Sr3AuPO2 (P4mm) by DFT-r2SCAN -> cell volume V (7 atoms) 170.8 Å³
NaSrHgCdGeBi (P2_1/m) by DFT-r2SCAN -> volume of the unit cell (Z = 2) 325.4 Å³, volume per atom 27.12 Å³
double perovskite Ba2NiMoO6 by DFT-PBE (remark: not the ground state) -> volume of the conventional unit cell (40 atoms) 532.2 Å³
La3CmW6O24 (P1) by DFT-r2SCAN -> unit cell volume (34 atoms) 510.0 Å³, volume per atom 15.00 Å³
ilmenite-type ZnSnO3 (R-3) by rigid-ion Morse (force field) -> volume of the conventional unit cell (hexagonal axes, Z = 6) 336.6 Å³
TlF (Fm-3m) by r²SCAN+rVV10 -> volume of the unit cell 167.5 Å³, number of formula units Z 4
Hf2TiInC (P4/mmm) by DFT-HSE06 -> cell volume V 85.88 Å³, number of atoms in the cell 5
Li6HgSn (R-3m) by DFT-r2SCAN -> volume of the unit cell (hexagonal axes, 24 atoms) 421.2 Å³
SnGe2SiO8 (Pm) by DFT-r2SCAN -> cell volume 115.3 Å³, number of formula units Z 1
Tl2BiClF4 (P4/mmm) by r²SCAN+rVV10 -> cell volume (Z = 1) 157.8 Å³
Sr2TiZrSe6 (P4/mmm) by MACE-MPA-0 (machine-learned potential) -> volume of the conventional unit cell 272.7 Å³, number of formula units Z 1
NaSnAlF6 (P1) by DFT-PBEsol -> unit cell volume 129.5 Å³, number of formula units Z 1